First-principles data

Ba<sub>2</sub>SnO<sub>4</sub> (space group #11) by r²SCAN -> volume of the unit cell 283.4 Å³, number of formula units Z 2